First-principles data

compound; symmetry; functional; real part of the dielectric function at 633 nm; ε″(633 nm)
ZnCu3Ba2Ge4; P-4m2; r²SCAN; -2.9; 9.1